Formula	Space group	Functional	Remark	Result
Pb3SeO6	P21/m	DFT (LDA)	-	unit cell volume 323.7 Å³; number of formula units Z 2
Li2SbBiO6	R3	DFT-PBEsol	-	unit cell volume (hexagonal axes) 357.3 Å³; number of atoms in the cell 30; volume per atom 11.91 Å³
BaSrLa2I10	C2	DFT (r2SCAN)	-	unit cell volume 1132 Å³; number of formula units Z 2
LiYNi2P2	P-3m1	DFT-PBE	-	unit cell volume 84.12 Å³; number of atoms in the cell 6; volume per atom 14.02 Å³
In4As3Sb	Cm	SevenNet-l3i5+D3(BJ) (machine-learned potential)	-	unit cell volume 957.1 Å³; number of formula units Z 4; volume per atom 29.91 Å³
Mg2CdHgSe4	I-4	BEEF-vdW	-	unit cell volume 465.1 Å³; number of formula units Z 2
La2GeI2	R-3m	DFT-PBE	-	unit cell volume (hexagonal axes) 617.4 Å³; number of atoms in the cell 15
In4AlP4Sb	R3m	GFN1-xTB (tight binding)	-	unit cell volume (hexagonal axes, 30 atoms) 792.2 Å³; volume per atom 26.41 Å³
ZnSiO3 (zinc metasilicate)	R32	PET-OMAD-S (machine-learned potential)	-	unit cell volume (hexagonal axes, 30 atoms) 267.1 Å³
Y6Fe2In	Immm	DFT (r2SCAN)	-	unit cell volume (36 atoms) 953.6 Å³
Ir2ZnC2	I4/mmm	SevenNet-l3i5 (machine-learned potential)	doubtful: it relaxed to a cell whose proportions differ from the given one's by over 8%	unit cell volume 116.9 Å³; number of atoms in the cell 10; volume per atom 11.69 Å³
MgCu3B	Amm2	DFT (r2SCAN)	-	unit cell volume (10 atoms) 124.0 Å³
VWC2	Imm2	PET-OMat-S (machine-learned potential)	-	unit cell volume (Z = 2) 79.11 Å³; volume per atom 9.888 Å³
baddeleyite-type titanium dioxide	-	r2SCAN+rVV10	-	unit cell volume (12 atoms) 115.0 Å³
Al4BiSb3	I4mm	rVV10	-	unit cell volume (Z = 2) 457.5 Å³
Sr3MgZr4(AsO4)8	Cm	DFT-PBEsol	-	unit cell volume (96 atoms) 1396 Å³